Calculated properties

Formula, Symmetry, Theory, Result
Au4 Mg3, I4/mmm, r2SCAN, dNN(Mg–Au) 2.77 Å
Mn1 Ni1 Sb2, P-3m1, r2SCAN, dNN(Ni–Sb) 2.63 Å; dNN(Mn–Ni) 2.71 Å
C7H10N2O2, P-1, r2SCAN+rVV10, dNN(C–H) 1.08 Å; dNN(C–O) 1.23 Å; dNN(C–C) 1.36 Å; dNN(C–N) 1.37 Å
Al3 Ca1 La2 Pd4, P-4m2, r2SCAN, dNN(Pd–Al) 2.52 Å; dNN(Ca–Pd) 2.77 Å; dNN(La–Pd) 3.32 Å
Bi1 Mg5, Pmmn, r2SCAN, dNN(Mg–Mg) 3.12 Å; dNN(Mg–Bi) 3.23 Å
Ba2SrRhO6, C2/m, r2SCAN, dNN(Rh–O) 1.92 Å; dNN(Sr–O) 2.39 Å; dNN(Ba–O) 2.73 Å
C12H12Br2CdN2, C2/c, r2SCAN+rVV10, dNN(H–C) 1.08 Å; dNN(N–C) 1.33 Å; dNN(C–C) 1.38 Å; dNN(N–Cd) 2.35 Å; dNN(Cd–Br) 2.71 Å
Li4 Sc1 Se8 Tm3, R-3m, r2SCAN, dNN(Sc–Se) 2.74 Å; dNN(Li–Se) 2.80 Å; dNN(Tm–Se) 2.80 Å